CoV3O8 [P1]
functional: r2SCAN+U
density: 2.15 g/cm³

monoclinic AuBa2N2 [C2/c, No. 15]
functional: r²SCAN
density: 6.66 g/cm³

HfTa2Sb [Cmcm]
functional: PBEsol
density: 14.07 g/cm³
energy above competing phases: 33 meV/atom
states at Fermi level: 0.58 per eV per atom

triclinic Li4Mn9O20 [P-1, No. 2]
functional: r2SCAN+U
density: 4.10 g/cm³
energy above competing phases: 25 meV/atom

monoclinic Cu2O4Ti [C2/m, No. 12]
functional: r2SCAN+U
density: 5.18 g/cm³

SrCaAl4 [F-43m]
functional: r²SCAN
density: 2.92 g/cm³
energy above competing phases: 18 meV/atom
cohesive energy: 3.35 eV/atom
states at Fermi level: 0.44 per eV per atom

Hg4BeS5 [I-4]
functional: r²SCAN
density: 7.00 g/cm³
energy above competing phases: 47 meV/atom
cohesive energy: 2.43 eV/atom

MoRuBe [Pnma]
functional: r2SCAN+rVV10
density: 9.36 g/cm³
energy above competing phases: 84 meV/atom
cohesive energy: 5.68 eV/atom
states at Fermi level: 0.52 per eV per atom

a-Fe79B15C6 (at.%)
functional: r²SCAN
remark: a learned potential made the glass
density: 7.36 g/cm³

amorphous As12Ge8S80
functional: r2SCAN+rVV10
remark: a learned potential made the glass
density: 2.499 g/cm³
Young's modulus: 10.972 GPa
mean coordination: 2.280
mean bond length: 2.181 Å
formation energy: -0.050 eV/atom

orthorhombic O6Sr3W [Cmce, No. 64]
functional: r2SCAN+U
density: 6.19 g/cm³
energy above competing phases: 16 meV/atom

cubic Cu4ErPd [F-43m, No. 216]
functional: r²SCAN
density: 10.36 g/cm³
energy above competing phases: -23 meV/atom
states at Fermi level: 0.62 per eV per atom